DFT results

At the DFT (r2SCAN) level, orthorhombic ZrIrAs (Imm2) shows an ε2 at 0.5 eV excluding the intraband (Drude) term of 46, an ε2 at 0.75 eV excluding the intraband (Drude) term of 31, an ε2 at 1 eV excluding the intraband (Drude) term of 24, an ε2 at 1.25 eV excluding the intraband (Drude) term of 22, an ε2 at 1.5 eV excluding the intraband (Drude) term of 16 and an ε2 at 2 eV excluding the intraband (Drude) term of 17.

At the DFT (r2SCAN) level, tetragonal Ti2MnIr2PdAl2 (P-4m2) shows a theoretical bandgap energy of 0.00 eV.